Calculated properties

[DFT-PBE] HfZrN2 (space group P-6m2): volume of the unit cell = 47.72 Å³, number of formula units Z = 1, volume per atom = 11.93 Å³
[PET-OMAD-S (machine-learned potential)] Mg₃MoN₄ (space group Pmn2₁): volume of the unit cell = 204.4 Å³, number of formula units Z = 2
[DFT-PBEsol] ordered Si₀.₅Sn₀.₅ (space group P-3m1): volume of the unit cell (4 atoms) = 105.9 Å³
[DFT-r2SCAN] RuNb2O5 (space group P-1): volume of the unit cell = 793.6 Å³, number of formula units Z = 8
[DFT-PBEsol] Cu₄Ge (space group P4/nbm): volume of the unit cell (10 atoms) = 132.0 Å³
[DFT-r2SCAN] GaAlPSb (space group P3m1): volume of the unit cell = 98.98 Å³, number of formula units Z = 1
[DFT-PBEsol] Cs₂O (space group R-3m): volume of the unit cell (hexagonal axes, Z = 6) = 610.1 Å³, volume per atom = 33.90 Å³
[GFN1-xTB (tight binding)] RuIr₇ (space group Fm-3m): volume of the unit cell = 481.0 Å³, number of formula units Z = 4, volume per atom = 15.03 Å³
[DFT-r2SCAN] Ge2MoS7 (space group P2): volume of the unit cell (Z = 6) = 1449 Å³, volume per atom = 24.15 Å³
[DFT-r2SCAN] ordered Sn₀.₂₅Ge₀.₇₅O₂ (space group Immm): volume of the unit cell (24 atoms) = 240.2 Å³, volume per atom = 10.01 Å³
[MACE-MPA-0 (machine-learned potential)] CoSnNi₆ (space group P4/mmm): volume of the unit cell (16 atoms) = 190.6 Å³
[DFT-r2SCAN] Y2Co8Ni9 (space group R-3m): volume of the unit cell (hexagonal axes, Z = 3) = 707.4 Å³
[r2SCAN+rVV10] Th2H2SeS2 (space group R-3m): volume of the unit cell (hexagonal axes, Z = 3) = 430.3 Å³
[DFT-PBEsol] Ca₂N (space group R-3m): volume of the unit cell (hexagonal axes, Z = 3) = 209.2 Å³
[DFT-PBEsol] Y3GaAlN5 (space group Cm): volume of the unit cell = 247.5 Å³, number of atoms in the cell = 20, volume per atom = 12.38 Å³
[MACE-MPA-0 (machine-learned potential)] YTaO₄ (space group P2₁): volume of the unit cell (12 atoms) = 147.6 Å³
[DFT-HSE06] Lu₂Zr₂Se₇ (space group Fd-3m): volume of the unit cell (Z = 8) = 2339 Å³, volume per atom = 26.58 Å³
[DFT-r2SCAN] CsWF₇ (space group Pa-3): volume of the unit cell (72 atoms) = 1202 Å³
[DFT-r2SCAN] Nb5Se2S2 (space group P42/n): volume of the unit cell (36 atoms) = 652.3 Å³, volume per atom = 18.12 Å³
[r2SCAN+rVV10] TiTaSe₂Te₂ (space group P-6m2): volume of the unit cell (Z = 1) = 149.7 Å³, volume per atom = 24.95 Å³
[PET-OMat-S (machine-learned potential)] HfNb₅B₄ (space group P4/m): volume of the unit cell = 131.0 Å³, number of atoms in the cell = 10
[r2SCAN+D3(BJ)-ATM] C4H20Cl6Ir2O6 (space group P-1): volume of the unit cell (38 atoms) = 419.5 Å³
[DFT-r2SCAN] Na₂ClF (space group P4/nmm): volume of the unit cell = 144.5 Å³, number of atoms in the cell = 8
[DFT-r2SCAN] NiPd3AgCuIn2 (space group Pm): volume of the unit cell = 123.6 Å³, number of atoms in the cell = 8